At the DFT (r2SCAN) level, Sn2Nb2O7 (#13) shows a unit cell volume of 345.4 Å³ and a number of atoms in the cell of 22.
According to rigid-ion Morse (force field), Ba3GeO5 (I4/mcm) has a unit cell volume (36 atoms) of 635.0 Å³.
According to r²SCAN+rVV10, KTl4I5 (#71) has a unit cell volume of 844.8 Å³ and a number of formula units Z of 2.
At the hybrid DFT (HSE06) level, LiHCO3 (lithium bicarbonate) (#9) shows a unit cell volume of 232.6 Å³, a number of formula units Z of 4 and a volume per atom of 9.690 Å³.
At the DFT (r2SCAN) level, CoAl3 (P4/mmm) shows a unit cell volume of 54.89 Å³ and a number of formula units Z of 1.
According to DFT-PBEsol, CaCuAlSb2 (P3m1) has a unit cell volume (5 atoms) of 126.8 Å³.
At the optB88-vdW level, argyrodite (Ag8GeS6) (remark: it relaxed far from the starting structure) shows a unit cell volume of 1226 Å³, a number of atoms in the cell of 60 and a volume per atom of 20.43 Å³.
According to PET-OMAD-S (machine-learned potential), CdOsBr6 (R-3) has a unit cell volume (hexagonal axes) of 619.4 Å³, a number of formula units Z of 3 and a volume per atom of 25.81 Å³.
At the DFT-PBE level, CuPt-ordered InGaSb2 (#160) shows a unit cell volume (hexagonal axes, 12 atoms) of 399.2 Å³.
According to DFT-PBEsol, GeSiC2 (P-4m2) has a unit cell volume of 44.74 Å³, a number of atoms in the cell of 4 and a volume per atom of 11.19 Å³.
At the SevenNet-0 (machine-learned potential) level, RbLiZnO2 (I-4m2) shows a unit cell volume (Z = 2) of 147.4 Å³ and a volume per atom of 14.74 Å³.
According to PET-OMAD-S (machine-learned potential), TiVW2N2 (Imm2) has a unit cell volume of 137.0 Å³ and a number of atoms in the cell of 12.
At the DFT (r2SCAN) level, GaVO4 (gallium vanadate) (#63) shows a unit cell volume of 274.8 Å³ and a number of atoms in the cell of 24.
At the DFT-PBEsol level, CaZnPtGe2 (#119) shows a unit cell volume (Z = 2) of 182.5 Å³.
According to DFT-PBEsol, ScYPt2 (#123) has a unit cell volume of 75.53 Å³ and a number of atoms in the cell of 4.
According to r²SCAN+rVV10, TiTeH2 (R-3m) has a unit cell volume (hexagonal axes, 24 atoms) of 310.6 Å³ and a volume per atom of 12.94 Å³.
According to DFT (LDA), ZnAsS (#31) has a unit cell volume (6 atoms) of 107.0 Å³ and a volume per atom of 17.83 Å³.
At the DFT (r2SCAN) level, ZnHfN2 (I-42d) shows a unit cell volume of 215.0 Å³ and a number of formula units Z of 4.
At the r²SCAN+rVV10 level, Li2HgSeI2 (#36) shows a unit cell volume (24 atoms) of 735.8 Å³ and a volume per atom of 30.66 Å³.
According to vdW-DF-cx, double perovskite Cs2AgAsCl6 (#225) has a unit cell volume of 1122 Å³ and a number of formula units Z of 4.
According to DFT (r2SCAN), Eu2MgH6 (#164) has a unit cell volume (Z = 1) of 102.1 Å³.
According to DFT-PBEsol, Cd3Hg4Se2Te5 (#160) has a unit cell volume (hexagonal axes, Z = 3) of 1373 Å³.
At the r²SCAN+rVV10 level, K2Ba4C12H7 (#164) shows a unit cell volume (Z = 1) of 384.0 Å³.
At the r²SCAN+U level, Rb3FeO4 (Imm2) shows a unit cell volume of 326.6 Å³ and a number of atoms in the cell of 16.